Computed values

r²SCAN+SOC gives free holes in CaTe$_2$ [I4/mcm, tetragonal] (remark: The undoped crystal's own electrons and holes change the coefficient by 10 μV/K or more up to 10¹⁸ per cm³ at 300 K, up to 10¹⁹ at 600 K and up to 10²⁰ at 900 K, and the second set's often at heavier doping and lower temperature too. Those values, of which some even have their sign reversed, hang on the gap, and on giving electrons and holes the same relaxation time. r2SCAN usually makes a gap too narrow. HSE06 gives these bands a gap of 0.58 eV) a largest ratio of power factor to scattering time at 900 K with a thermopower of at least 100 μV/K in magnitude of 16 ×10¹⁰ W/(m K² s).
r²SCAN+U gives CaMn$_3$Si$_2$O$_8$ [Pmn2$_1$, orthorhombic] an atomic volume of 12.2 Å^3/atom.
HSE06+SOC predicts that electrons in CaPdF6 [R-3] (remark: The electrons are so heavy that they may hop rather than move in bands, which the calculation assumes) has a peak τ-scaled power factor σS²/τ at room temperature of 19 ×10¹⁰ W/(m K² s), a peak τ-scaled power factor σS²/τ at 600 K of 17 ×10¹⁰ W/(m K² s) and a peak τ-scaled power factor σS²/τ at 900 K of 13 ×10¹⁰ W/(m K² s).
DFT (r2SCAN) predicts that a (100) slab of SrVO$_2$(PO$_4$) [P2$_1$/c, monoclinic] (outermost layer O, subsurface O and VP) has an occupied surface-state energy referenced to the valence band top of 0.50 eV and an azimuthally averaged tensile surface stress of 0.7 N/m.
a dielectric-dependent hybrid+SOC predicts that Y0.5Bi0.5InO3/Ca0.5Pb0.5ZrO3 on Ca0.5Pb0.5ZrO3(001) (remark: this method failed a lab check: barrier for electrons) has a conduction band offset ΔE$_c$ (positive if lower in Y$_{0.5}$Bi$_{0.5}$InO$_3$) of 0.382 eV.
MACE-MPA-0 (machine-learned potential) predicts that BaFeCoP$_2$ [I-4m2, tetragonal] has an elastic modulus C$_{44}$ of 49.96 GPa, a VRH Poisson's ratio of 0.280, a v$_L$ (polycrystal) of 5.277 km s⁻¹, a S-wave velocity of the polycrystalline material of 2.920 km s⁻¹ and an elastic Debye temperature θ$_D$ of 369.0 K.
optPBE-vdW gives Hf$_2$Co$_3$Ni$_4$ [C2/m, monoclinic] a magnetization M of 0.28 Bohr magnetons per atom.
DFT (r2SCAN) predicts that Eu2Pd2In [C2/c] has a density of states at the Fermi energy of 0.65 per eV per atom.
r²SCAN0 predicts that cubic antiperovskite Ca$_3$SnO (+0.75% biaxial strain in the (110) plane) has a theoretical energy band gap of 1.22 eV.
hybrid DFT (HSE06) gives Cs3Ag2I [P4/mmm] (-1.5% uniaxial strain along [100]) an atomic volume of 48.5 Å^3/atom.
DFT (r2SCAN) predicts that La2PdAu3As4 [P-4m2] has a formation energy from the elements of -0.71 eV/atom.
r²SCAN+rVV10 gives Sr2ZnO2IBr [I4mm] a basal-plane hole effective mass of 0.50 m₀.